Calculated properties

We ran r2SCAN meta-GGA on Zr₄InC₂Sb (P6̄m2) and found that its electric field gradient Vzz at Sb is -23.4 ×10²¹ V/m², its ηQ(Sb) is 0.00, its magnitude of the Sb quadrupole coupling constant is 307 MHz and its highest pure quadrupole resonance frequency of antimony is 92.0 MHz.
When Cu on Ta's site in AgCu2TaSe4 (P-42m) (in the growth that favours it most) is calculated with r²SCAN+rVV10 with HSE06 band edges, the formation energy at the VBM for charge state -2 is 4.67 eV, the formation energy at the VBM for charge state -3 is 6.93 eV and the formation energy at the VBM for charge state -4 is 9.82 eV.
When Cs₄CdIn₂Cl₁₂ (R3̄m) is calculated with HSE06 hybrid DFT, the calculated bandgap energy is 3.2 eV.
We ran r2SCAN meta-GGA on Na₂(H₂SeO₃)(SeO₄)·H₂O (Cmc2₁) and found that its electron mass parallel to the c-axis is 1.4 m0, its electron effective mass along b is 2.9 m0 and its electron effective mass along a is 4.5 m0.
We ran r2SCAN meta-GGA on Y₂Pt₃AuGa₄ (P4̄m2) and found that its ε2 at 0.5 eV excluding the intraband (Drude) term is 95, its ε2 at 0.75 eV excluding the intraband (Drude) term is 56, its ε2 at 1 eV excluding the intraband (Drude) term is 38, its ε2 at 1.25 eV excluding the intraband (Drude) term is 26, its ε2 at 1.5 eV excluding the intraband (Drude) term is 20 and its ε2 at 2 eV excluding the intraband (Drude) term is 11.
We ran WC on MnRh (Pmma) (remark: not the ground state; doubtful) and found that its electronic DOS in a window of about ±0.2 eV centered on the Fermi energy is 0.973 states/eV per atom and its average vF is 3.471 10⁵ m/s.
When La₅Ir₂O₁₂ (C2/m) is calculated with r2SCAN meta-GGA, the second-order elastic constant C44 is 43.8 GPa, the second-order elastic constant C55 is 52.5 GPa, the second-order elastic constant C66 is 50.7 GPa, the second-order elastic constant C15 is 15.5 GPa, the second-order elastic constant C25 is 1.2 GPa and the second-order elastic constant C35 is 2.4 GPa.
When CuGa2 (Fm-3m) is calculated with r2SCAN meta-GGA, the density is 7.09 g/cc, the ΔE vs. competing phases is -19 meV/atom, the crystal binding energy relative to isolated atoms is 3.29 eV per atom and the Fermi-level density of states is 0.29 per eV per atom.
When In2Bi (Immm) is calculated with r²SCAN+rVV10, the ε2 at 3 eV excluding the intraband (Drude) term is 9.3 and the ε2 at 5 eV excluding the intraband (Drude) term is 2.8.
We ran r2SCAN meta-GGA on AgCrZrS₄ (Cm) and found that its shortest Cr–S bond length is 2.44 Å, its shortest Zr–S bond length is 2.53 Å and its shortest Ag–S bond length is 2.59 Å.
When AgPd2Te6 (C2/m) is calculated with r²SCAN+rVV10, the ε2 at 3 eV excluding the intraband (Drude) term is 7.2 and the ε2 at 5 eV excluding the intraband (Drude) term is 5.5.
Experiment gives CaZnC2O6 (R-3) a refractive index of 1.55 (minrecordite, at 589 nm, along c). We ran G0W0+BSE on minrecordite CaZnC₂O₆ and found that its binding energy Eb of the lowest-energy direct exciton is 2.465 eV, its optical gap (lowest bright exciton) is 6.585 eV and its RI at 589 nm (incl. excitons) is 1.756.
When PbF₄ (I4/mmm) is calculated with r²SCAN+rVV10, the specific heat cv at 298 K is 0.380 J/(g K).
We ran r2SCAN meta-GGA on AlVMoO₇ (Pnma) and found that its one-dimensional r.m.s. amplitude of vibration of aluminum atoms at 0 K is 0.044 Å, its one-dimensional r.m.s. amplitude of vibration of vanadium atoms at 0 K is 0.040 Å, its one-dimensional r.m.s. amplitude of vibration of molybdenum atoms at 0 K is 0.033 Å and its one-dimensional r.m.s. amplitude of vibration of oxygen atoms at 0 K is 0.063 Å.
We ran r2SCAN meta-GGA on TlAsF₄ (C2) and found that its c is 6.312 Å, its density is 5.257 g/cc, its mean nearest-neighbor separation is 1.988 Å and its As–neighbour distance averaged over the 4 closest atoms is 1.848 Å.
We ran HSE06 with spin–orbit coupling on electrons in CaAl₂TiO₆ (C2/c) (remark: The electrons are so heavy that they may hop rather than move in bands, which the calculation assumes) and found that its max. power factor/τ (T = 300 K) is 4.1 ×10¹⁰ W/(m K² s), its max. power factor/τ (T = 600 K) is 3.8 ×10¹⁰ W/(m K² s) and its max. power factor/τ (T = 900 K) is 3.3 ×10¹⁰ W/(m K² s).